DFT results

According to r2SCAN meta-GGA, tetragonal Ge1 O1 Th1 in P4/nmm has a net moment per formula unit of 0.00 μB.

According to r2SCAN meta-GGA, trigonal Mn6 Nb2 Ti3 Zn1 in P-3m1 (remark: the magnetic order is undecided) has a net magnetic moment of 0.00 μB/formula unit.

According to r²SCAN+rVV10, monoclinic Np2 Te6 Tl3 Y1 in C2/m has a magnetic moment of 8.00 μB/formula unit.

According to PBEsol+SOC, trigonal S8 Ta1 V2 W1 in P3m1 (remark: another spin order may be lower) has a magnetic moment of 1.65 μB/formula unit.